First-principles data

CsUO3I (Cmcm) by DFT (r2SCAN) → unit cell volume (24 atoms) 645.4 Å³
CoRu₃In (Cm, monoclinic) by DFT (r2SCAN) → unit cell volume (Z = 4) 292.0 Å³
Ru₄Rh₂NiAl₇ (C2/m, monoclinic) by PET-OMat-S (machine-learned potential) → unit cell volume 372.2 Å³, number of formula units Z 2, volume per atom 13.29 Å³
Mo2CrB2 (P4/mbm) by DFT-PBEsol → unit cell volume (10 atoms) 103.5 Å³
Ga5Al3P8 (P3m1) by PET-OMat-S (machine-learned potential) → unit cell volume 334.3 Å³, number of formula units Z 1
CdSiSe2S (C2/m) by DFT (r2SCAN) → unit cell volume 529.2 Å³, number of formula units Z 4
CrTiO₂N (Cc, monoclinic) by DFT (r2SCAN) → unit cell volume (20 atoms) 200.2 Å³, volume per atom 10.01 Å³
PdSn₄ (Ccce, orthorhombic) by r2SCAN+rVV10 → unit cell volume 476.5 Å³, number of formula units Z 4
USnS₄ (C2/m, monoclinic) by r2SCAN+rVV10 → unit cell volume (12 atoms) 311.9 Å³
MgMoF₆ (P3̄1c, trigonal) by DFT-PBEsol → unit cell volume (16 atoms) 208.2 Å³
NiO₂ (R3̄m, rhombohedral) by HSE06+D3 → unit cell volume (hexagonal axes, 9 atoms) 90.63 Å³, volume per atom 10.07 Å³
Na₅MnI₈ (Cmmm, orthorhombic) by r2SCAN+U+rVV10 → unit cell volume (28 atoms) 988.4 Å³, volume per atom 35.30 Å³